Task: estimate the DFT (r2SCAN) result for Ni3Te2Se4 (C2/m, no. 12).
Answer: energy above the hull (EAH) 24 meV/atom, cohesive energy 3.45 eV atom⁻¹, electronic DOS g(E_F) 0.35 per eV per atom, Sommerfeld parameter γ from the bare DOS at E_F 7.29 mJ/(mol K²), ρ_calc 7.03 g/cm3 and spin-orbit-corrected formation energy per atom -0.265 eV atom⁻¹

Task: estimate the PBEsol+DMFT result for the Y-Ti-Pt compound YTiPt (P4/nmm, no. 129).
Answer: electronic heat capacity coefficient 8.616 mJ/(mol K²)

Q: What does DFT (r2SCAN) give for the Y-Mg-Ni compound Y3MgNi8 (R3m, no. 160)?
A: The energy above the hull (EAH) is 3 meV/atom, the cohesive energy is 4.63 eV atom⁻¹, the electronic DOS g(E_F) is 0.58 per eV per atom, the Sommerfeld parameter γ from the bare DOS at E_F is 16.6 mJ/(mol K²) and the ρ_calc is 7.25 g/cm3.

Task: estimate the DFT (r2SCAN) result for the Sr-Rh-Cu compound Sr3Rh2Cu (R-3c, no. 167).
Answer: energy above the hull (EAH) 52 meV/atom, cohesive energy 3.53 eV atom⁻¹, electronic DOS g(E_F) 0.61 per eV per atom, Sommerfeld parameter γ from the bare DOS at E_F 8.58 mJ/(mol K²) and ρ_calc 5.49 g/cm3

Task: estimate the DFT (r2SCAN) result for the Y-Ir-Pd compound Y5IrPd4 (P4/mmm, no. 123).
Answer: energy above the hull (EAH) 30 meV/atom, cohesive energy 5.30 eV atom⁻¹, electronic DOS g(E_F) 0.55 per eV per atom, Sommerfeld parameter γ from the bare DOS at E_F 13.0 mJ/(mol K²), ρ_calc 8.35 g/cm3 and spin-orbit-corrected formation energy per atom -0.884 eV atom⁻¹

Q: What does r2SCAN+rVV10 give for La6GeSb2S3 (C2/m, no. 12)?
A: The energy above the hull (EAH) is 52 meV/atom, the cohesive energy is 5.57 eV atom⁻¹, the electronic DOS g(E_F) is 0.37 per eV per atom, the Sommerfeld parameter γ from the bare DOS at E_F is 10.4 mJ/(mol K²), the ρ_calc is 5.87 g/cm3 and the spin-orbit-corrected formation energy per atom is -1.884 eV atom⁻¹.

Task: estimate the r2SCAN+rVV10 result for amorphous 87.6HfO2·12.4Al2O3 (remark: a learned potential made the glass).
Answer: vibrational entropy S_vib at 300 K 2.26 k_B per atom and energy of zero-point motion 72.2 meV/atom

Q: What does PET-OMAD-S (machine-learned potential) give for InAlPAs (P3m1)?
A: The entropy at 298.15 K is 122.32 J/(mol K).